yttrium nickel borocarbide (YNi2B2C) in I4/mmm was studied in DFT (r2SCAN), where its Cv (T = 50 K) equals 15.0 J/(mol K), its Cv (T = 100 K) equals 47.4 J/(mol K), its Cv (T = 200 K) equals 91.2 J/(mol K), its Cv (T = 298 K) equals 112.8 J/(mol K), its Cv (T = 600 K) equals 136.2 J/(mol K) and its Cv (T = 1000 K) equals 144.6 J/(mol K).

ScCrO4 in Fddd was studied in r2SCAN+U, where its Cv (T = 50 K) equals 13.8 J/(mol K), its Cv (T = 100 K) equals 48.0 J/(mol K), its Cv (T = 200 K) equals 90.6 J/(mol K), its Cv (T = 298 K) equals 111.6 J/(mol K), its Cv (T = 600 K) equals 136.8 J/(mol K) and its Cv (T = 1000 K) equals 144.6 J/(mol K).

Within r2SCAN+rVV10, Al1 As2 K2 Na1 in Ibam is found to have a Cv (T = 50 K) of 51.0 J/(mol K), a Cv (T = 100 K) of 100.2 J/(mol K), a Cv (T = 200 K) of 132.6 J/(mol K), a Cv (T = 298 K) of 141.6 J/(mol K), a Cv (T = 600 K) of 147.6 J/(mol K) and a Cv (T = 1000 K) of 148.8 J/(mol K).

Within DFT (r2SCAN), Ti3P-type Nb3Si in P42/n is found to have a Cv (T = 50 K) of 18.0 J/(mol K), a Cv (T = 100 K) of 50.8 J/(mol K), a Cv (T = 200 K) of 80.0 J/(mol K), a Cv (T = 298 K) of 89.6 J/(mol K), a Cv (T = 600 K) of 97.2 J/(mol K) and a Cv (T = 1000 K) of 98.8 J/(mol K).

Ba2MgSi2O7 in P-421m was studied in DFT (r2SCAN), where its Cv (T = 50 K) equals 42 J/(mol K), its Cv (T = 100 K) equals 97 J/(mol K), its Cv (T = 200 K) equals 169 J/(mol K), its Cv (T = 298 K) equals 212 J/(mol K), its Cv (T = 600 K) equals 268 J/(mol K) and its Cv (T = 1000 K) equals 287 J/(mol K).

Within DFT (r2SCAN), Ag2 Hf1 S3 in Cmce is found to have a Cv (T = 50 K) of 58.8 J/(mol K), a Cv (T = 100 K) of 96.6 J/(mol K), a Cv (T = 200 K) of 130.2 J/(mol K), a Cv (T = 298 K) of 139.8 J/(mol K), a Cv (T = 600 K) of 147.0 J/(mol K) and a Cv (T = 1000 K) of 148.8 J/(mol K).

Within DFT (r2SCAN), B1 Ba1 La1 S4 in P21/m is found to have a Cv (T = 50 K) of 46.2 J/(mol K), a Cv (T = 100 K) of 91.0 J/(mol K), a Cv (T = 200 K) of 133.7 J/(mol K), a Cv (T = 298 K) of 151.9 J/(mol K), a Cv (T = 600 K) of 168.0 J/(mol K) and a Cv (T = 1000 K) of 172.2 J/(mol K).

WMoSe3S in P-6m2 was studied in r2SCAN+rVV10, where its Cv (T = 50 K) equals 27.0 J/(mol K), its Cv (T = 100 K) equals 73.2 J/(mol K), its Cv (T = 200 K) equals 120.0 J/(mol K), its Cv (T = 298 K) equals 134.4 J/(mol K), its Cv (T = 600 K) equals 145.8 J/(mol K) and its Cv (T = 1000 K) equals 148.2 J/(mol K).

Within DFT (r2SCAN), kesterite Ag2ZnSiSe4 is found to have a Cv (T = 50 K) of 80.8 J/(mol K), a Cv (T = 100 K) of 135.2 J/(mol K), a Cv (T = 200 K) of 174.4 J/(mol K), a Cv (T = 298 K) of 187.2 J/(mol K), a Cv (T = 600 K) of 196.0 J/(mol K) and a Cv (T = 1000 K) of 198.4 J/(mol K).

Within r2SCAN+rVV10, Ba6 S2 Se1 Te3 in C2/m is found to have a Cv (T = 50 K) of 163 J/(mol K), a Cv (T = 100 K) of 250 J/(mol K), a Cv (T = 200 K) of 286 J/(mol K), a Cv (T = 298 K) of 293 J/(mol K), a Cv (T = 600 K) of 298 J/(mol K) and a Cv (T = 1000 K) of 299 J/(mol K).

Within DFT (r2SCAN), Ba2 Cu2 O10 Pt1 Sr1 Y2 in C2/m is found to have a Cv (T = 50 K) of 74 J/(mol K), a Cv (T = 100 K) of 178 J/(mol K), a Cv (T = 200 K) of 310 J/(mol K), a Cv (T = 298 K) of 371 J/(mol K), a Cv (T = 600 K) of 427 J/(mol K) and a Cv (T = 1000 K) of 441 J/(mol K).

Cl2 Cs1 Cu2 I1 in P21/m was studied in r2SCAN+rVV10, where its Cv (T = 50 K) equals 79.8 J/(mol K), its Cv (T = 100 K) equals 118.8 J/(mol K), its Cv (T = 200 K) equals 140.4 J/(mol K), its Cv (T = 298 K) equals 145.2 J/(mol K), its Cv (T = 600 K) equals 148.8 J/(mol K) and its Cv (T = 1000 K) equals 149.4 J/(mol K).